Simulation summary

1. CuAuSn (I4/mmm): DFT (r2SCAN) ΔSC 0.060 meV, London length λL 33 nm, superconducting coherence length 2700 nm, phonon-enhanced Sommerfeld coefficient 3.0 mJ/(K² mol of formula units), D(EF) including both spins 0.29 per eV per atom, Drude plasma energy 7.4 eV
2. La6Mg23As (Fm-3m): DFT (r2SCAN) ΔSC 0.060 meV, London length λL 110 nm, superconducting coherence length 580 nm, phonon-enhanced Sommerfeld coefficient 81 mJ/(K² mol of formula units), D(EF) including both spins 0.80 per eV per atom, Drude plasma energy 2.1 eV
3. TiW₃ (P4/mmm, No. 123): DFT (r2SCAN) ΔSC 0.14 meV, spread in the pairing gap Δ 46 %, London length λL 33 nm, superconducting coherence length 620 nm, phonon-enhanced Sommerfeld coefficient 12 mJ/(K² mol of formula units), D(EF) including both spins 0.85 per eV per atom
4. YRhZn (Pnma): DFT (r2SCAN) ΔSC 0.036 meV, London length λL 59 nm, superconducting coherence length 1900 nm, phonon-enhanced Sommerfeld coefficient 5.0 mJ/(K² mol of formula units), D(EF) including both spins 0.50 per eV per atom, Drude plasma energy 3.9 eV
5. HfTiN₂ (I4₁/amd, No. 141): DFT (r2SCAN) ΔSC 2.5 meV, spread in the pairing gap Δ 40 %, London length λL 38 nm, superconducting coherence length 32 nm, phonon-enhanced Sommerfeld coefficient 7.1 mJ/(K² mol of formula units), D(EF) including both spins 0.38 per eV per atom
6. MgNi₂Sb (Fm3̄m, No. 225): DFT (r2SCAN) ΔSC 0.20 meV, spread in the pairing gap Δ 110 %, London length λL 43 nm, superconducting coherence length 440 nm, phonon-enhanced Sommerfeld coefficient 5.9 mJ/(K² mol of formula units), D(EF) including both spins 0.40 per eV per atom
7. NiAs-type RhTe: DFT (r2SCAN) ΔSC 0.39 meV, spread in the pairing gap Δ 81 %, London length λL 44 nm, superconducting coherence length 220 nm, phonon-enhanced Sommerfeld coefficient 4.5 mJ/(K² mol of formula units), D(EF) including both spins 0.58 per eV per atom
8. Zr₅C₃As₂ (R3̄m, No. 166): DFT (r2SCAN) ΔSC 0.38 meV, spread in the pairing gap Δ 46 %, London length λL 61 nm, superconducting coherence length 180 nm, phonon-enhanced Sommerfeld coefficient 14 mJ/(K² mol of formula units), D(EF) including both spins 0.40 per eV per atom
9. HfTe₃ (P2₁/m, No. 11): PBEsol + SOC ΔSC 0.017 meV, London length λL 60 nm, superconducting coherence length 6200 nm, phonon-enhanced Sommerfeld coefficient 4.3 mJ/(K² mol of formula units), D(EF) including both spins 0.33 per eV per atom, Drude plasma energy 3.8 eV
10. tetragonal Ta₅Si₃: DFT (r2SCAN) ΔSC 0.087 meV, London length λL 95 nm, superconducting coherence length 510 nm, phonon-enhanced Sommerfeld coefficient 11 mJ/(K² mol of formula units), D(EF) including both spins 0.41 per eV per atom, Drude plasma energy 2.5 eV
11. ZrTaN (P4/nmm, No. 129): PBEsol + SOC ΔSC 0.17 meV, spread in the pairing gap Δ 170 %, London length λL 47 nm, superconducting coherence length 440 nm, phonon-enhanced Sommerfeld coefficient 5.1 mJ/(K² mol of formula units), D(EF) including both spins 0.49 per eV per atom
12. BaZn₃ (Pmmn, No. 59): DFT (r2SCAN) ΔSC 0.44 meV, spread in the pairing gap Δ 33 %, London length λL 60 nm, superconducting coherence length 150 nm, phonon-enhanced Sommerfeld coefficient 9.9 mJ/(K² mol of formula units), D(EF) including both spins 0.60 per eV per atom